First-principles data

| Crystal | Space group | Functional | Result |
|---|---|---|---|
| GaAl$_3$P$_3$N | Amm2, no. 38 | r2SCAN | volume of the conventional unit cell (16 atoms) 285.2 Å³; volume per atom 17.83 Å³ |
| Ag$_3$NO$_4$ | P$\bar{4}$3m, no. 215 | MACE-MPA-0 (machine-learned potential) | unit cell volume (8 atoms) 108.9 Å³; volume per atom 13.61 Å³ |
| Rb$_2$AuBr$_3$Cl | Amm2, no. 38 | HSE06 | unit cell volume 529.1 Å³; number of formula units Z 2 |
| KCu$_2$Ga$_3$ | Cmcm, no. 63 | r2SCAN | cell volume V (24 atoms) 437.0 Å³ |
| Sc$_2$MgAu | P4/mmm, no. 123 | r2SCAN | unit cell volume 83.72 Å³; number of atoms in the cell 4 |
| HfSnGeSiS$_8$ | P2, no. 3 | PBEsol | unit cell volume 468.2 Å³; number of formula units Z 2 |
| Hf$_5$ZrSn$_2$Ge | Amm2, no. 38 | SevenNet-0 (machine-learned potential) | unit cell volume 388.7 Å³; number of formula units Z 2 |
| KTiZrSnO$_6$ | Cm, no. 8 | PBEsol | cell volume V 396.4 Å³; number of formula units Z 2; volume per atom 19.82 Å³ |